Computed values

crystal & space group & case & theory & median group velocity v$_{g}$ of the heat carriers [km/s] \\
\hline
Na3Ni(CO3)(PO4) & P21/m & at 300 K & r²SCAN+U & 3.1 \\